Computed values

According to r²SCAN+U, CrGa2NiO6 (C2/c) (at T = 300 K) has a median mean free path of heat-carrying phonons of 130 nm, a median v_g (heat carriers) of 3.5 km s⁻¹ and a median lifetime of heat-carrying phonons of 29 ps.
According to r2SCAN, V4Ag2SrO12 (P4/nbm) (at T = 300 K) has a median mean free path of heat-carrying phonons of 7.0 nm, a median v_g (heat carriers) of 1.9 km s⁻¹ and a median lifetime of heat-carrying phonons of 3.8 ps.
According to r2SCAN, PbSrCu2Lu2S6 (Amm2) (uniaxial strain ∥ [100]: +1.5%, transverse dimensions constant) (remark: doubtful) has an orientationally averaged effective hole mass (harmonic average) of 1.454 m_e.
At the r2SCAN level, Sn3O4 (tritin tetraoxide) (P42/mbc) shows a computed spin-orbit-corrected direct band-gap energy of 1.93 eV.
At the r2SCAN level, Rh5Zr2Hf (Pbam) shows a modulus of the zirconium nuclear quadrupole coupling e²Qq/h of 4.93 MHz and a frequency of the uppermost Zr NQR line of 1.37 MHz.
At the r2SCAN level, Nb16Li3O32 (P-1) shows a ρ_calc of 5.83 g/cm³, an E_hull (compound itself excluded from the hull) of 75 meV atom⁻¹, a cohesive energy per atom of 6.57 eV/atom and a total density of states (TDOS) at E_F of 0.29 per eV per atom.
At the r²SCAN+rVV10 level, Pt3Rh6Se16 (P2/m) (remark: metallic, and in good metals electrons carry most of the heat) shows a Debye average elastic wave velocity (v_m) of 2.24 km s⁻¹, a longitudinal sound velocity along the fastest direction of 4.50 km s⁻¹, a slowest speed of sound in any crystal direction of 1.64 km s⁻¹, a polycrystalline specific acoustic impedance ρv_L of 31.1 MRayl and a κ_min (Cahill, 300 K) of 0.57 W m-1 K-1.
At the r²SCAN+rVV10 level, GeCl3 (R-3) (remark: doubtful: it includes the strain energy of another functional's geometry) shows an enthalpy of formation of -1.1 eV/atom.
At the HSE06 level, MnCa2F6 (P-3m1) shows a maximum local magnetic moment of 4.39 μ_B, a saturation magnetisation μ_0M_s of 0.00 T and a ferromagnetic stabilization energy relative to the lowest competing magnetic order of -4 meV per magnetic atom.
According to r2SCAN, the neutral selenium vacancy in chalcopyrite silver aluminium diselenide (I-42d) (selenium chemical potential at its upper limit) has an energy of formation of 2.9 eV.
According to r²SCAN+U, FeZnPb2O6 (R3) has a net magnetic moment μ of 0.0 μB per atom.
At the r2SCAN level, LaYAg2Sn2 (P3m1) shows an average partial charge on lanthanum by Bader partitioning of 1.48 e, an average partial charge on yttrium by Bader partitioning of 1.68 e, an average partial charge on silver by Bader partitioning of -0.74 e and an average partial charge on tin by Bader partitioning of -0.84 e.